Computed values

Within r2SCAN, Zr5Al2Sb in I4/mcm, No. 140 is found to have an E_hull of 43 meV per atom, an atomization energy per atom of 5.33 eV/atom, an electronic density of states at the Fermi level N(EF) of 0.97 per eV per atom, an unenhanced Sommerfeld coefficient γ of 18.24 mJ/(mol K²), a crystallographic density Dx of 6.19 g/cm³ and an E_form (SOC) of -0.560 eV/atom. SrIn(PO4)2 in C2/m, No. 12 was studied in r2SCAN, where its E_hull equals 101 meV per atom, its atomization energy per atom equals 5.22 eV/atom, its electronic density of states at the Fermi level N(EF) equals 0.42 per eV per atom, its unenhanced Sommerfeld coefficient γ equals 12.0 mJ/(mol K²) and its crystallographic density Dx equals 3.94 g/cm³. AuAl7 in Fm-3m, No. 225 was studied in r2SCAN, where its E_hull equals 110 meV per atom, its atomization energy per atom equals 3.64 eV/atom, its electronic density of states at the Fermi level N(EF) equals 0.28 per eV per atom, its unenhanced Sommerfeld coefficient γ equals 5.20 mJ/(mol K²), its crystallographic density Dx equals 5.04 g/cm³ and its E_form (SOC) equals -0.079 eV/atom. Mn3SiN in Cmcm, No. 63 was studied in r2SCAN, where its E_hull equals 91 meV per atom, its atomization energy per atom equals 4.27 eV/atom, its electronic density of states at the Fermi level N(EF) equals 0.47 per eV per atom, its unenhanced Sommerfeld coefficient γ equals 5.55 mJ/(mol K²) and its crystallographic density Dx equals 6.05 g/cm³. Ba2LaMg in P4mm was studied in r2SCAN, where its E_hull equals 71 meV per atom, its atomization energy per atom equals 2.42 eV/atom, its electronic density of states at the Fermi level N(EF) equals 0.92 per eV per atom, its unenhanced Sommerfeld coefficient γ equals 8.72 mJ/(mol K²) and its crystallographic density Dx equals 3.86 g/cm³. SrMg5Ir2 in Immm, No. 71 was studied in r2SCAN, where its E_hull equals 23 meV per atom, its atomization energy per atom equals 3.39 eV/atom, its electronic density of states at the Fermi level N(EF) equals 0.35 per eV per atom, its unenhanced Sommerfeld coefficient γ equals 6.64 mJ/(mol K²), its crystallographic density Dx equals 5.57 g/cm³ and its E_form (SOC) equals -0.293 eV/atom. Th3CmO8 in R-3m, No. 166 was studied in r2SCAN, where its E_hull equals 13 meV per atom, its atomization energy per atom equals 7.58 eV/atom, its electronic density of states at the Fermi level N(EF) equals 0.15 per eV per atom, its unenhanced Sommerfeld coefficient γ equals 0.41 ×10⁻⁴ k_B/K per atom, its crystallographic density Dx equals 10.35 g/cm³ and its net magnetisation equals 6 μB per formula unit. Within r²SCAN+rVV10, Pt2Te3 in R-3c is found to have an E_hull of 123 meV per atom, an atomization energy per atom of 4.24 eV/atom, an electronic density of states at the Fermi level N(EF) of 0.45 per eV per atom, an unenhanced Sommerfeld coefficient γ of 5.25 mJ/(mol K²), a crystallographic density Dx of 10.38 g/cm³ and an E_form (SOC) of -0.253 eV/atom. Within r²SCAN+rVV10, SbTe2Se6 in C2/m, No. 12 is found to have an E_hull of 35 meV per atom, an atomization energy per atom of 2.72 eV/atom, an electronic density of states at the Fermi level N(EF) of 0.29 per eV per atom, an unenhanced Sommerfeld coefficient γ of 6.21 mJ/(mol K²), a crystallographic density Dx of 5.74 g/cm³ and an E_form (SOC) of -0.045 eV/atom. Within r2SCAN, YCd3 in Fm-3m, No. 225 is found to have an E_hull of 22 meV per atom, an atomization energy per atom of 2.14 eV/atom, an electronic density of states at the Fermi level N(EF) of 0.31 per eV per atom, an unenhanced Sommerfeld coefficient γ of 2.92 mJ/(mol K²) and a crystallographic density Dx of 7.81 g/cm³. CsCl-type NdZn was studied in r2SCAN, where its E_hull equals 0.0 meV per atom, its electronic density of states at the Fermi level N(EF) equals 1.05 per eV per atom, its unenhanced Sommerfeld coefficient γ equals 4.96 mJ/(mol K²) and its crystallographic density Dx equals 7.05 g/cm³. Within r2SCAN, MgTa2Ru3 in P4/mmm is found to have an E_hull of 0.0 meV per atom, an atomization energy per atom of 6.56 eV/atom, an electronic density of states at the Fermi level N(EF) of 0.17 per eV per atom, an unenhanced Sommerfeld coefficient γ of 2.40 mJ/(mol K²), a crystallographic density Dx of 12.23 g/cm³ and an E_form (SOC) of -0.485 eV/atom.